Calculated properties

Crystal; Space group; Functional; Result
ThNa2Br5Cl; Cm; HSE06+D3(BJ); "volume of the unit cell 555.7 Å³; number of formula units Z 2"
CaBe3O4; I-42m; DFT-PBE; "volume of the conventional unit cell 142.9 Å³; number of atoms in the cell 16; volume per atom 8.933 Å³"
hexagonal cadmium telluride; -; DFT-PBEsol; "cell volume 136.7 Å³; number of formula units Z 2; volume per atom 34.18 Å³"
platinum monobismuthide; Pm-3m; SCAN; "unit cell volume 41.72 Å³; number of atoms in the cell 2"
In2PN; P-4m2; DFT-PBEsol; "unit-cell volume 79.74 Å³; number of atoms in the cell 4"
ordered In0.6Al0.4As0.2Sb0.8; I-4m2; DFT-r2SCAN; unit cell volume (20 atoms) 625.4 Å³
RbLi2YCl6; R-3; DFT-r2SCAN; conventional cell volume (hexagonal axes, 30 atoms) 879.8 Å³
MgCu2GeSe4; I-4; r²SCAN+rVV10; unit cell volume (16 atoms) 357.4 Å³
Ba2AsCl; R-3m; HSEsol; "volume of the unit cell (hexagonal axes) 425.9 Å³; number of formula units Z 3; volume per atom 35.49 Å³"
W2ScN5; P-1; DFT-r2SCAN; "conventional cell volume 1080 Å³; number of formula units Z 10"
thiogallate-type cadmium aluminum selenide; -; DFT-PBEsol; "unit cell volume (Z = 2) 354.1 Å³; volume per atom 25.30 Å³"
BiFe3; P6_3/mmc; DFT-r2SCAN; "cell volume (Z = 2) 127.2 Å³; volume per atom 15.90 Å³"